Calculated properties

baddeleyite-type HfO2, calcium replacing hafnium neighboring indium replacing hafnium (CaHf–InHf)
functional: HSE06
remark: the host may rearrange around Ca_Hf–In_Hf(0); the host may rearrange around Ca_Hf–In_Hf(-1)
E(0/-) - E_VBM: 0.91 eV
E_CBM - E(0/-): 4.78 eV

Li4WO5 (P-1), terbium replacing lithium (TbLi), 2i site at (0.07, 0.19, 0.7)
functional: HSE06
remark: 4f levels left out
E(2+/0) - E_VBM: 3.85 eV
E_CBM - E(2+/0): 1.21 eV
E(0/2-) - E_VBM: 4.11 eV
E_CBM - E(0/2-): 0.95 eV

CaTe2O5 (P21/c), tellurium interstitial (Te_i)
functional: r2SCAN with HSE06 band edges
E(4+/2+) - E_VBM: 1.29 eV
E_CBM - E(4+/2+): 3.43 eV
E(2+/0) - E_VBM: 2.16 eV
E_CBM - E(2+/0): 2.56 eV
E(0/-) - E_VBM: 2.75 eV
E_CBM - E(0/-): 1.96 eV

SrNb2O4 (Pbcm), Cl on O's site, site 4d at 0.49 0.65 0.25
functional: r2SCAN with HSE06 band edges
remark: further charges may be stable
E(0/-) - E_VBM: 0.88 eV
E_CBM - E(0/-): 1.01 eV

Cu6SnWS8 (F-43m), magnesium replacing copper (MgCu)
functional: r2SCAN with HSE06 band edges
remark: further charges may be stable
E(+/0) - E_VBM: 1.07 eV
E_CBM - E(+/0): 0.53 eV

chalcopyrite ZnSnP2 (I-42d), carbon replacing phosphorus (CP)
functional: HSE06
E(0/-) - E_VBM: 0.04 eV
E_CBM - E(0/-): 1.63 eV

Rb2(OH)Br (P21/m), oxygen vacancy defect (VO)
functional: DD-RSH-CAM
remark: further charges may be stable
E(2+/0) - E_VBM: 3.54 eV
E_CBM - E(2+/0): 4.10 eV

delafossite AgInO2 (R-3m), hydrogen interstitial (H_i)
functional: HSE06
E(+/0) - E_VBM: 1.56 eV
E_CBM - E(+/0): 0.06 eV

BaP3 (C2/m), nitrogen replacing phosphorus (NP), crystallographic position 8j, x/a = 0.08, y/b = 0.27, z/c = 0.71
functional: r2SCAN+rVV10 with HSE06 band edges
E(+/0) - E_VBM: 0.17 eV
E_CBM - E(+/0): 0.99 eV

Ba2B4Se13 (P21/c), bromine replacing selenium (BrSe), 4e Wyckoff site, (x, y, z) = (0.46, 0.23, 0.94)
functional: r2SCAN with HSE06 band edges
E(+/0) - E_VBM: 0.78 eV
E_CBM - E(+/0): 1.47 eV
E(0/-) - E_VBM: 0.91 eV
E_CBM - E(0/-): 1.34 eV

sodalite-type Mg4P6N12S, oxygen replacing nitrogen (ON)
functional: r2SCAN with HSE06 band edges
E(+/-) - E_VBM: 4.07 eV
E_CBM - E(+/-): 2.29 eV

Ba2SrSeO6 (Fm-3m), interstitial H
functional: HSE06
E(+/-) - E_VBM: 3.12 eV
E_CBM - E(+/-): 1.45 eV

Ag2B2SeS3 (C2), antisite selenium on the boron sublattice (SeB)
functional: r2SCAN with HSE06 band edges
E(2-/3-) - E_VBM: 2.08 eV
E_CBM - E(2-/3-): 0.66 eV

BaZn2Si2O7 (Cmcm), Al on Zn's site
functional: HSE06
remark: further charges may be stable
E(+/0) - E_VBM: 5.20 eV
E_CBM - E(+/0): 0.07 eV

Ca2Ge3O8 (C2/m), hydrogen interstitial (H_i)
functional: r2SCAN with HSE06 band edges
remark: further charges may be stable
E(+/-) - E_VBM: 4.26 eV
E_CBM - E(+/-): 0.80 eV

SrSnO3 (Imma), cobalt replacing tin (CoSn)
functional: r2SCAN with HSE06 band edges
remark: further charges may be stable; The perfect crystal gains by a distortion that a defect or a carrier set off in another calculation, so it is probably unstable at 0 K, and these numbers are for the undistorted form
E(-/2-) - E_VBM: 2.98 eV
E_CBM - E(-/2-): 0.49 eV